| compound | symmetry | case | method | longest Ta bond length in the first coordination shell [angstrom] | (V − V_0)/V_0 [%] |
|---|---|---|---|---|---|
| TaPt5 | No. 65 | external pressure of 2 GPa | DFT (r2SCAN) | 2.801 | -0.732 |